Task: estimate the r2SCAN+rVV10 result for GaSb3Se6 [P2_1/m].
Answer: volume 27.4 Å³ per atom

Q: What does r2SCAN+rVV10 give for Tl3Ce2YSe6 [C2/m]?
A: The formation energy is -1.58 eV per atom.

Task: estimate the r2SCAN meta-GGA result for LaScTeO6 [P-31c].
Answer: highest polar longitudinal frequency 726 cm-1

Task: estimate the r2SCAN meta-GGA result for V12Al3As [Pmmm].
Answer: states at the Fermi level per eV per atom of its element (V 3d) 1.37, states at the Fermi level per eV per atom of its element (Al 3p) 0.34, states at the Fermi level per eV per atom of its element (As 4s) 0.017 and states at the Fermi level per eV per atom of its element (As 4p) 0.12

Q: What does r2SCAN + SOC give for RbMn(SO4)2 [C2/m]?
A: The magnetic anisotropy constant is 0.65 MJ/m³ and the magnetic anisotropy energy is 0.72 meV per magnetic atom.

Q: What does r2SCAN+rVV10 give for AgPbAsTe3 [P2_1/m]?
A: The formation energy is -0.14 eV per atom.

Task: estimate the r2SCAN meta-GGA result for ScPt12Sn3 [P4/mmm].
Answer: mean Bader basin volume (Sc) 9.1 Å³, mean Bader basin volume (Pt) 17.4 Å³ and mean Bader basin volume (Sn) 13.5 Å³

Task: estimate the r2SCAN meta-GGA result for NaMg3NbAs4 [P-43m] (temperature: 300).
Answer: lattice thermal conductivity in its best direction at 300 K by the Boltzmann equation in r2SCAN 5.12 W/(m K), mean lattice thermal conductivity with one isotope of each element at 300 K by the Boltzmann equation in r2SCAN 5.15 W/(m K), share of the heat-carrying phonons' scattering that is by four-phonon collisions at 300 K by the Boltzmann equation in r2SCAN 16.2 %, free path beyond which half of the heat is carried at 300 K by the Boltzmann equation in r2SCAN 87.9 nm, lattice thermal conductivity along a at 300 K by the Boltzmann equation in r2SCAN 5.12 W/(m K) and lattice thermal conductivity along b at 300 K by the Boltzmann equation in r2SCAN 5.12 W/(m K)

Q: What does r2SCAN meta-GGA give for TaFe3 [Fm-3m]?
A: The nearest neighbours (Fe–Fe) is 2.56 Å and the nearest neighbours (Ta–Fe) is 2.56 Å.

Q: What does r2SCAN meta-GGA give for Ba2Pt4AuSn3 [P-4m2]?
A: The mean Bader charge (Ba) is 1.35 e, the mean Bader charge (Pt) is -1.01 e, the mean Bader charge (Au) is -0.39 e and the mean Bader charge (Sn) is 0.58 e.

Q: What does r2SCAN+rVV10 with HSE06 band edges give for Va_Li in LiTlHPO3 [C2] (assuming phase equilibrium with the bulk decomposition products) (remark: further charges may be stable)?
A: The formation energy with Fermi level at valence band top (charge 0) is 2.09 eV, the formation energy with Fermi level at valence band top (charge -1) is 3.53 eV and the formation energy with Fermi level at valence band top (charge -2) is 8.42 eV.

Task: estimate the r2SCAN+U+rVV10 result for Tl2MnF5·H2O [Cmcm].
Answer: bulk modulus 35 GPa